Calculated properties

C₁₂H₁₄N₂O (space group P2₁) by r2SCAN+rVV10 → shear modulus G 5.5 GPa, elastic modulus 14.3 GPa, Poisson's ratio (μ) 0.30, theoretical density 1.29 g/cm^3, bulk modulus (K) 12.0 GPa, universal anisotropy 0.73
ZnGa₄Al₅ (space group Pmmm) by r²SCAN → shear modulus G 15.8 GPa, elastic modulus 44.2 GPa, Poisson's ratio (μ) 0.40, theoretical density 4.89 g/cm^3, bulk modulus (K) 75.8 GPa, universal anisotropy 0.25
SrZn₅ (space group P6/mmm) by r²SCAN → shear modulus G 36.8 GPa, elastic modulus 93.0 GPa, Poisson's ratio (μ) 0.26, theoretical density 6.31 g/cm^3, bulk modulus (K) 64.5 GPa, universal anisotropy 0.56
GaCrTeO₆ (space group P4₂nm) by r2SCAN+U → shear modulus G 117 GPa, elastic modulus 297 GPa
MnIr₄ (space group I4/m) by r²SCAN → shear modulus G 181 GPa, elastic modulus 451 GPa, Poisson's ratio (μ) 0.25, theoretical density 19.5 g/cm^3, bulk modulus (K) 298 GPa, universal anisotropy 0.32
Cu2SiS3 (space group P21/c) by r²SCAN → shear modulus G 26 GPa, elastic modulus 68 GPa
CaMgAu₂ (space group P4/mmm) by r²SCAN → shear modulus G 26.2 GPa, elastic modulus 70.0 GPa, Poisson's ratio (μ) 0.33, theoretical density 9.27 g/cm^3, bulk modulus (K) 69.7 GPa, universal anisotropy 0.64
Ca₄Zn₃ (space group R3̄m) by r²SCAN → shear modulus G 17.8 GPa, elastic modulus 44.1 GPa, Poisson's ratio (μ) 0.24, theoretical density 3.05 g/cm^3, bulk modulus (K) 28.6 GPa, universal anisotropy 0.06
TaSe2 (space group C2/m) by r2SCAN+D4 → shear modulus G 27 GPa, elastic modulus 66 GPa
Nb₂V₃Al (space group P6₃/mmc) by r²SCAN → shear modulus G 52.7 GPa, elastic modulus 144 GPa, Poisson's ratio (μ) 0.37, theoretical density 6.67 g/cm^3, bulk modulus (K) 179 GPa, universal anisotropy 1.3
LiCuVO4 (space group Imma) by r²SCAN → shear modulus G 52.2 GPa, elastic modulus 134 GPa, Poisson's ratio (μ) 0.28, theoretical density 4.34 g/cm^3, bulk modulus (K) 91.2 GPa, universal anisotropy 1.1
Mn₄FeGe (space group Cm) by r²SCAN → shear modulus G 40 GPa, elastic modulus 103 GPa
HfRhBi (space group F-43m) by r²SCAN → shear modulus G 56.8 GPa, elastic modulus 150 GPa, Poisson's ratio (μ) 0.32, theoretical density 12.6 g/cm^3, bulk modulus (K) 139 GPa, universal anisotropy 0.00
Ta₄MoMn (space group P4/mmm) by r²SCAN → shear modulus G 91.8 GPa, elastic modulus 243 GPa, Poisson's ratio (μ) 0.32, theoretical density 14.9 g/cm^3, bulk modulus (K) 229 GPa, universal anisotropy 0.34
YRuIrP₂ (space group I4̄m2) by r²SCAN → shear modulus G 104 GPa, elastic modulus 264 GPa, Poisson's ratio (μ) 0.27, theoretical density 9.52 g/cm^3, bulk modulus (K) 190 GPa, universal anisotropy 0.24
wurtzite manganous oxide by r²SCAN → shear modulus G 23 GPa, elastic modulus 66 GPa; vs lab value: MnO (cubic, Fm-3m): shear modulus 66 GPa (293 K, polycrystal average from single-crystal data), Young's modulus 173 GPa (polycrystal, 293 K, isotropic average from single-crystal data)